Computed values

[vdW-DF-cx] HfN [P63/mmc], started as NiAs type (remark: doubtful: it includes the strain energy of another functional's geometry): energy difference ΔE with respect to the P63/mmc phase = 345.6 meV atom⁻¹